Computed values

When MgP2O6 (C2/c) is calculated with r2SCAN, the root-mean-square displacement of Mg along one axis at 0 K is 0.051 angstrom, the root-mean-square displacement of P along one axis at 0 K is 0.040 angstrom and the root-mean-square displacement of O along one axis at 0 K is 0.059 angstrom.

We ran r2SCAN on PdGeF6 (R-3) and found that its root-mean-square displacement of Pd along one axis at 0 K is 0.037 angstrom, its root-mean-square displacement of Ge along one axis at 0 K is 0.036 angstrom and its root-mean-square displacement of F along one axis at 0 K is 0.062 angstrom.

When Ca2VN3 (C2/c) is calculated with r2SCAN, the root-mean-square displacement of Ca along one axis at 0 K is 0.049 angstrom, the root-mean-square displacement of V along one axis at 0 K is 0.036 angstrom and the root-mean-square displacement of N along one axis at 0 K is 0.060 angstrom.

When Ba3CrHf2O9 (C2/m) is calculated with r²SCAN+U, the root-mean-square displacement of Ba along one axis at 0 K is 0.034 angstrom, the root-mean-square displacement of Cr along one axis at 0 K is 0.036 angstrom, the root-mean-square displacement of Hf along one axis at 0 K is 0.026 angstrom and the root-mean-square displacement of O along one axis at 0 K is 0.057 angstrom.

When Al2TiBr8 (C2/c) is calculated with r²SCAN+U+rVV10, the root-mean-square displacement of Al along one axis at 0 K is 0.056 angstrom, the root-mean-square displacement of Ti along one axis at 0 K is 0.053 angstrom and the root-mean-square displacement of Br along one axis at 0 K is 0.055 angstrom.

We ran r2SCAN on LaIrIn5 (P4/mmm) and found that its root-mean-square displacement of La along one axis at 0 K is 0.034 angstrom, its root-mean-square displacement of Ir along one axis at 0 K is 0.032 angstrom and its root-mean-square displacement of In along one axis at 0 K is 0.041 angstrom.

We ran r2SCAN on Sr2InGaO5 (Cmc2_1) and found that its root-mean-square displacement of Sr along one axis at 0 K is 0.039 angstrom, its root-mean-square displacement of In along one axis at 0 K is 0.033 angstrom, its root-mean-square displacement of Ga along one axis at 0 K is 0.037 angstrom and its root-mean-square displacement of O along one axis at 0 K is 0.057 angstrom.

We ran r2SCAN on Nb2SnC MAX phase (P6_3/mmc) and found that its root-mean-square displacement of Nb along one axis at 0 K is 0.033 angstrom, its root-mean-square displacement of Sn along one axis at 0 K is 0.035 angstrom and its root-mean-square displacement of C along one axis at 0 K is 0.054 angstrom.

We ran r²SCAN+rVV10 on CsRbVS3 (C2/m) and found that its root-mean-square displacement of Cs along one axis at 0 K is 0.050 angstrom, its root-mean-square displacement of Rb along one axis at 0 K is 0.055 angstrom, its root-mean-square displacement of V along one axis at 0 K is 0.046 angstrom and its root-mean-square displacement of S along one axis at 0 K is 0.063 angstrom.

When AgTaS3 (Cmcm) is calculated with r2SCAN, the root-mean-square displacement of Ag along one axis at 0 K is 0.057 angstrom, the root-mean-square displacement of Ta along one axis at 0 K is 0.028 angstrom and the root-mean-square displacement of S along one axis at 0 K is 0.046 angstrom.

When YSc3S6 (P2_1/m) is calculated with r2SCAN, the root-mean-square displacement of Y along one axis at 0 K is 0.039 angstrom, the root-mean-square displacement of Sc along one axis at 0 K is 0.047 angstrom and the root-mean-square displacement of S along one axis at 0 K is 0.050 angstrom.

We ran r²SCAN+rVV10 on In7S10 (R32) and found that its root-mean-square displacement of In along one axis at 0 K is 0.044 angstrom and its root-mean-square displacement of S along one axis at 0 K is 0.058 angstrom.

When LiEu2(CN2)I3 (Fd-3m) is calculated with r2SCAN, the root-mean-square displacement of Li along one axis at 0 K is 0.108 angstrom, the root-mean-square displacement of Eu along one axis at 0 K is 0.041 angstrom, the root-mean-square displacement of C along one axis at 0 K is 0.059 angstrom, the root-mean-square displacement of N along one axis at 0 K is 0.064 angstrom and the root-mean-square displacement of I along one axis at 0 K is 0.046 angstrom.

We ran r²SCAN+rVV10 on CrGeSe3 (R-3) and found that its root-mean-square displacement of Cr along one axis at 0 K is 0.043 angstrom, its root-mean-square displacement of Ge along one axis at 0 K is 0.041 angstrom and its root-mean-square displacement of Se along one axis at 0 K is 0.042 angstrom.

We ran r2SCAN on Pt3Cd (Cmmm) and found that its root-mean-square displacement of Pt along one axis at 0 K is 0.030 angstrom and its root-mean-square displacement of Cd along one axis at 0 K is 0.035 angstrom.

We ran r²SCAN+U on α-LiFePO4 and found that its root-mean-square displacement of Li along one axis at 0 K is 0.093 angstrom, its root-mean-square displacement of Fe along one axis at 0 K is 0.042 angstrom, its root-mean-square displacement of P along one axis at 0 K is 0.040 angstrom and its root-mean-square displacement of O along one axis at 0 K is 0.057 angstrom.

We ran r²SCAN+rVV10 on Ho(OH)2Cl (P21/m) and found that its root-mean-square displacement of Ho along one axis at 0 K is 0.032 angstrom, its root-mean-square displacement of O along one axis at 0 K is 0.057 angstrom, its root-mean-square displacement of H along one axis at 0 K is 0.139 angstrom and its root-mean-square displacement of Cl along one axis at 0 K is 0.056 angstrom.

When Ta3Si (P42/n) is calculated with r2SCAN, the root-mean-square displacement of Ta along one axis at 0 K is 0.028 angstrom and the root-mean-square displacement of Si along one axis at 0 K is 0.042 angstrom.

When Ca2LaRuO6 (Pc) is calculated with r2SCAN, the root-mean-square displacement of Ca along one axis at 0 K is 0.048 angstrom, the root-mean-square displacement of La along one axis at 0 K is 0.035 angstrom, the root-mean-square displacement of Ru along one axis at 0 K is 0.030 angstrom and the root-mean-square displacement of O along one axis at 0 K is 0.059 angstrom.